Simulation summary

ordered Ta0.5Nb0.5P (#7), neutral Vac_{Nb} (site 2 of 2), 32 atoms/cell / HSE06 / computed occupied-unoccupied gap: 0.000 eV
ordered Pb3SnSe1.5Te2.5 (#38), neutral Vac_{Te} (site 4 of 4), 32 atoms/cell / LAK / computed occupied-unoccupied gap: 0.000 eV